Simulation summary

Within r²SCAN+rVV10, Cs2Sr3I8 (space group C2/m) is found to have an energy separation between the two highest valence bands of 0.00 eV.
A substitutional fluorine impurity at the selenium site in cubic ZnCd3Se4 (space group P-43m) was studied in HSE06, where its E(0/+) - E_VBM equals 1.68 eV and its E_CBM - E(0/+) equals 0.02 eV.
Rb2Np3HfO12 (space group R-3m) was studied in r²SCAN+U, where its atomic volume equals 18.1 Å^3/atom.
monoclinic RhCoKSe3 (space group P21/m) was studied in r2SCAN, where its conduction-band effective mass equals 3.50 m₀.
2H-tin disulfide was studied in phonons at Γ and the response to a field (r²SCAN+rVV10), where its relative permittivity εr (static, AMSET input) equals 13.1 and its effective polar phonon energy equals 39 meV.
GaAlNP (space group P3m1) (-1.5% uniaxial strain along [11-20]) was studied in SOGGA11, where its energy difference ΔE with respect to the unstrained lattice equals 1.734 meV per atom and its uniaxial stress σ (positive in tension) equals -2.406 GPa.
monoclinic MgAs2P2 (space group P21/c) was studied in WC, where its ΔE_mix vs. P21/c MgP4 and P21/c MgAs4 equals 35.84 meV per atom and its median of the optical transition energies equals 3.630 eV.
Within r2SCAN, orthorhombic InAgAu2 (space group Pmmn) is found to have an In 5p orbital occupancy per atom of 2.5 and a centre of gravity of the occupied In 5p states with respect to the Fermi energy of -3.86 eV.